We ran r²SCAN+rVV10 on AgBi2F12 (P-1) (remark: the magnetic order is undecided) and found that its total magnetic moment per formula unit is 1.00 μB.